DFT results

tetragonal SrCoGe (P4/nmm, No. 129) by r²SCAN+rVV10 → electronic density of states at the Fermi level N(E$_F$) 0.55 per eV per atom
orthorhombic CaGa$_6$Al$_2$ (Immm, No. 71) by r2SCAN → electronic density of states at the Fermi level N(E$_F$) 0.28 per eV per atom
orthorhombic Au$_7$Zn$_2$Ga$_2$ (Imm2, No. 44) by r2SCAN → electronic density of states at the Fermi level N(E$_F$) 0.28 per eV per atom
rhombohedral Hf$_3$Fe$_8$Ge (R3m, No. 160) by r2SCAN → electronic density of states at the Fermi level N(E$_F$) 0.40 per eV per atom
orthorhombic Ba$_2$Ag$_5$Sn$_3$ (Ibam, No. 72) by r2SCAN → electronic density of states at the Fermi level N(E$_F$) 0.43 per eV per atom
Ti4VNi3 (P4/mmm) by r2SCAN → electronic density of states at the Fermi level N(E$_F$) 1.12 per eV per atom
cubic LaAu$_4$Sb (F$\bar{4}$3m, No. 216) by r2SCAN → electronic density of states at the Fermi level N(E$_F$) 0.17 per eV per atom
La4Ga3 (R-3) by r2SCAN → electronic density of states at the Fermi level N(E$_F$) 0.98 per eV per atom